## MnRh₂Ir intermetallic in P4/mmm
r2SCAN results
field gradient Vzz (Mn): -0.91 ×10²¹ V/m²
field gradient's asymmetry (Mn): 0.00
quadrupole coupling size (Mn): 7.24 MHz
highest NQR line (Mn): 2.17 MHz

## Mg₂Co₃Ga intermetallic in R-3m
MN15-L results
density of states within about 0.2 eV of the Fermi level: 0.418 states/eV per atom
spin polarisation near the Fermi level: -38.14 %
largest spin moment on one atom: 1.834 μB

## copper zirconium sulfide Cu₄Zr₇S₁₆ in R3m, N at the S position, 3a site at (0, 0, 0.43)
r²SCAN with HSE06 band edges results
transition level above valence band (0/-1): 0.02 eV
transition level below conduction band (0/-1): 1.07 eV

## Ti₂Si₃Se in Cmcm
r2SCAN results
bulk modulus: 111 GPa